DFT results

compound	method	remark	result
amorphous Hf₀.₄₂Ti₀.₃₁Ta₀.₂₇Ox	r2SCAN+rVV10	a learned potential made the glass	harmonic heat capacity (100 K) 0.135 J/(g K); harmonic heat capacity (150 K) 0.205 J/(g K); harmonic heat capacity (200 K) 0.261 J/(g K); harmonic heat capacity (250 K) 0.304 J/(g K); harmonic heat capacity (300 K) 0.335 J/(g K); harmonic heat capacity (400 K) 0.376 J/(g K)
amorphous Ta65La35 oxide	r2SCAN+rVV10	a learned potential made the glass	harmonic heat capacity (100 K) 0.141 J/(g K); harmonic heat capacity (150 K) 0.199 J/(g K); harmonic heat capacity (200 K) 0.242 J/(g K); harmonic heat capacity (250 K) 0.275 J/(g K); harmonic heat capacity (300 K) 0.299 J/(g K); harmonic heat capacity (400 K) 0.331 J/(g K)
amorphous Ti₀.₄₂Ta₀.₄Si₀.₁₁Ba₀.₀₇Ox	r2SCAN+rVV10	a learned potential made the glass	harmonic heat capacity (500 K) 0.489 J/(g K); harmonic heat capacity (600 K) 0.509 J/(g K)
amorphous Si-B-O-N (cation ratio Si:B = 78:22, N/(N+O) = 0.16)	r2SCAN+rVV10	a learned potential made the glass	harmonic heat capacity (100 K) 0.248 J/(g K); harmonic heat capacity (150 K) 0.402 J/(g K); harmonic heat capacity (200 K) 0.535 J/(g K); harmonic heat capacity (250 K) 0.650 J/(g K); harmonic heat capacity (300 K) 0.749 J/(g K); harmonic heat capacity (400 K) 0.902 J/(g K)
amorphous Nb₀.₆₉Ta₀.₁₈Ti₀.₁₃Ox	r2SCAN+rVV10	a learned potential made the glass; the cells have voids	harmonic heat capacity (100 K) 0.185 J/(g K); harmonic heat capacity (150 K) 0.278 J/(g K); harmonic heat capacity (200 K) 0.350 J/(g K); harmonic heat capacity (250 K) 0.405 J/(g K); harmonic heat capacity (300 K) 0.446 J/(g K); harmonic heat capacity (400 K) 0.499 J/(g K)
amorphous Ge44Ag21Te35	r2SCAN+rVV10	a learned potential made the glass	harmonic heat capacity (100 K) 0.195 J/(g K); harmonic heat capacity (150 K) 0.222 J/(g K); harmonic heat capacity (200 K) 0.234 J/(g K); harmonic heat capacity (250 K) 0.240 J/(g K); harmonic heat capacity (300 K) 0.243 J/(g K); harmonic heat capacity (400 K) 0.247 J/(g K)
amorphous As–Sb–Te–Se (21 at.% As, 16 at.% Sb, 13 at.% Te and 50 at.% Se)	r2SCAN+rVV10	a learned potential made the glass	harmonic heat capacity (500 K) 0.269 J/(g K); harmonic heat capacity (600 K) 0.270 J/(g K)
amorphous Hf54Al23Sr23 oxide	r2SCAN+rVV10	a learned potential made the glass	harmonic heat capacity (500 K) 0.395 J/(g K); harmonic heat capacity (600 K) 0.409 J/(g K)